Computed values

Ce1 Li2 Pb3 (P-3m1) was studied in DFT-PBE, where its calculated E_gap equals 0.00 eV. magnesium aluminum oxide spinel (biaxially strained by -4.5% in the (001) plane) was studied in PBE0@PBE, where its calculated E_gap equals 8.14 eV. Within rVV10, Hf2TiN3 (C2/m) (C2/m order) is found to have a calculated E_gap of 0.00 eV. NaTl2BiF6 (C2/c) was studied in hybrid DFT (HSE06), where its calculated E_gap equals 5.16 eV. AcPdSb (F-43m) was studied in r2SCAN+rVV10, where its calculated E_gap equals 0.42 eV. Within DFT (r2SCAN), InAlSnCl6 (P1) is found to have a calculated E_gap of 3.48 eV. BiScMoO6 (Pca21) was studied in hybrid DFT (HSE06), where its calculated E_gap equals 3.31 eV. Within DFT (r2SCAN), 3C-carborundum (F-43m) (under uniaxial strain of -1.6% in the [110] direction) is found to have a calculated E_gap of 1.59 eV. Experiment gives unstrained SiC (3C, F-43m) a band gap of 2.23 eV.